Computed values

r²SCAN run on CaNiGe3 (I4mm, No. 107) finished: mean Bader charge (Ca) = 1.41 e, mean Bader charge (Ni) = -0.47 e, mean Bader charge (Ge) = -0.31 e
r²SCAN+rVV10 run on tetragonal NbAs (103)/orthorhombic Sr2Si (001) stack finished: shortest distance across = 2.42 Å, interface dipole = 2.57 eV
HSE06 run on PdP2 (C2/c, No. 15) finished: calculated least direct gap = 1.44 eV, density = 5.57 g/cm³, energy above competing phases = -205 meV/atom [experiment: density 5.638 g/cm³ (x-ray)]
PBEsol+DMFT run on Pt5Ni7 (C2/m, No. 12), (001) surface plane, 11.0 Å film finished: largest lasting moment of a d shell in the paramagnet = 0.820 μB, largest instantaneous moment of a d shell = 1.060 μB
PBEsol run on 2H delafossite YCuO2, +0.8% biaxial strain in the (10-10) plane finished: lowest optical phonon at the zone centre (negative if imaginary) = 39.52 cm⁻¹, mean lattice thermal conductivity at 300 K = 19.04 W/(m K), lattice thermal conductivity across the c axis at 300 K = 16.14 W/(m K), lattice thermal conductivity along the c axis at 300 K = 24.83 W/(m K), mean lattice thermal conductivity at 300 K with a single isotope of each element = 19.35 W/(m K)
SevenNet-0 (machine-learned potential) run on ordered Mg0.75Hg0.25Se (Cmmm, No. 65) finished: lowest optical phonon at the zone centre (negative if imaginary) = 35.13 cm⁻¹
r²SCAN+rVV10 run on C8H16N4O5 (P21, No. 4) finished: electrons per atom (filled shells, C 2p) = 2.5, band centre from the valence band top (filled shells, C 2p) = -5.57 eV, electrons per atom (filled shells, H 1s) = 0.5, band centre from the valence band top (filled shells, H 1s) = -6.68 eV, electrons per atom (filled shells, O 2p) = 4.8, band centre from the valence band top (filled shells, O 2p) = -3.67 eV
PET-OMAD-S (machine-learned potential) run on Cu2CaGeTe4 (I-42m, No. 121) finished: elastic constant C11 = 59.68 GPa, elastic constant C12 = 49.35 GPa, elastic constant C13 = 39.63 GPa, elastic constant C33 = 39.56 GPa, elastic constant C44 = -14.78 GPa
PBEsol run on Ba2SrRuS6 (I4/m, No. 87) finished: magnetic moment = 0.06 μB/atom
r²SCAN run on Pt2AgZn (R-3m) finished: unscreened plasma energy of free electrons = 7.31 eV, least unscreened plasma energy over polarisations = 7.02 eV, plasmonic quality −ε1/ε2 at 633 nm = 0.54, sunlight absorbed by an opaque piece = 32 %, daylight through a 10 nm film = 34 %, width of hyperbolic range = 0.00 eV
r²SCAN+U run on VWO4 (Cmmm, No. 65) finished: energy above hull = 0.0 meV/atom, density = 7.57 g/cm³
r²SCAN run on Al2GeO4 (Ama2, No. 40) finished: electrons per atom (filled shells, O 2p) = 5.2, band centre from the valence band top (filled shells, O 2p) = -3.45 eV
r²SCAN run on La2MgSi2 (P4/mbm, No. 127) finished: field gradient Vzz (La) = 8.84 ×10²¹ V/m², field gradient's asymmetry (La) = 0.38, quadrupole coupling size (La) = 44.0 MHz, highest NQR line (La) = 9.29 MHz, field gradient Vzz (Mg) = -0.11 ×10²¹ V/m², field gradient's asymmetry (Mg) = 0.00
HISS run on CoCu2 (P-62m, No. 189), on the lattice of CoAl2 finished: magnetic moment = 0.65 μB/atom
r²SCAN+rVV10 run on amorphous As35In17Se48 (remark: a learned potential made the glass; this method failed its lab check; its conductivities tend to be low) finished: Allen-Feldman thermal conductivity (100 K) = 0.151 W/(m K), Allen-Feldman thermal conductivity (150 K) = 0.161 W/(m K), Allen-Feldman thermal conductivity (200 K) = 0.165 W/(m K), Allen-Feldman thermal conductivity (250 K) = 0.167 W/(m K), Allen-Feldman thermal conductivity (400 K) = 0.169 W/(m K), Allen-Feldman thermal conductivity (500 K) = 0.170 W/(m K)
r²SCAN with HSE06's shift run on amorphous Ge–Se (25 at.% Ge and 75 at.% Se) (remark: a learned potential made the glass; this method failed a lab check: Tauc gap, between like materials) finished: calculated Tauc gap = 1.698 eV